Calculated properties

NaCoHf2F11 in #12 was studied in PBE+U, where its conventional cell volume (30 atoms) equals 434.4 Å³. Within MACE-MPA-0 (machine-learned potential), ZrSi3C2Ge2 in #8 is found to have a volume of the conventional unit cell of 240.4 Å³, a number of formula units Z of 2 and a volume per atom of 15.02 Å³. MoPt2Si3 in Pmc21 was studied in r²SCAN, where its conventional cell volume (Z = 2) equals 176.8 Å³. NaLuF4 in #143 was studied in r²SCAN, where its volume of the unit cell (Z = 9) equals 623.7 Å³. Within r²SCAN, BaGa2Te4 in #66 is found to have a unit cell volume (Z = 4) of 1009 Å³. Within PBEsol, Mn2Re2O7 in #227 is found to have a conventional cell volume of 1008 Å³, a number of formula units Z of 8 and a volume per atom of 11.45 Å³. Within r²SCAN, AgCdVO4 in #62 is found to have a cell volume V of 374.6 Å³ and a number of atoms in the cell of 28. Ti3MoSi2 in Cmmm was studied in r²SCAN, where its unit cell volume (12 atoms) equals 178.8 Å³. Within r²SCAN, Ta2MoN in #129 is found to have a conventional cell volume of 113.7 Å³ and a number of formula units Z of 2. Ni4AuCuSn2 in #38 was studied in SevenNet-l3i5 (machine-learned potential), where its volume of the unit cell equals 227.7 Å³ and its number of formula units Z equals 2. Fe3SnTe2 in #194 was studied in r2SCAN+rVV10, where its volume of the unit cell (Z = 2) equals 255.6 Å³ and its volume per atom equals 21.30 Å³. Within SCAN+rVV10, NbOBr2 in #12 is found to have a volume of the unit cell (Z = 4) of 363.7 Å³. Tb2Co2NiSi4 in #64 was studied in PBE, where its unit cell volume (Z = 4) equals 538.9 Å³. Within r²SCAN, Na6Ca4(O2)(SO4)6 in P3 is found to have a cell volume V (42 atoms) of 527.9 Å³ and a volume per atom of 12.57 Å³. Within r²SCAN, SeO2 in #43 is found to have a unit cell volume (24 atoms) of 335.4 Å³. Within PBEsol, Heusler Fe2VSn is found to have a unit cell volume (Z = 4) of 208.0 Å³ and a volume per atom of 13.00 Å³. Within r²SCAN, VPtB in #63 is found to have a unit cell volume (Z = 4) of 134.3 Å³. Within PBEsol, Fe2CoPt3Ni2 in #25 is found to have a unit cell volume of 100.6 Å³ and a number of formula units Z of 1. Ni2GaO4 in #74 was studied in r2SCAN+U, where its unit cell volume (Z = 4) equals 281.7 Å³. Within r²SCAN, GeTiO4 in #26 (remark: doubtful: two programs disagree under PBEsol) is found to have a unit cell volume of 153.3 Å³, a number of atoms in the cell of 12 and a volume per atom of 12.77 Å³. Within PBE, YSc3InN5 in #8 is found to have a unit cell volume of 250.7 Å³ and a number of formula units Z of 2. Y3Ru2Pt in P4/mmm was studied in PET-OMat-S (machine-learned potential), where its unit cell volume equals 121.4 Å³ and its number of atoms in the cell equals 6. Within PBEsol, ZrTi2Ru3 in P4/mmm is found to have a volume of the conventional unit cell (6 atoms) of 90.33 Å³. Within r2SCAN+rVV10, SnSe4 in #122 is found to have a cell volume V (Z = 4) of 575.8 Å³ and a volume per atom of 28.79 Å³.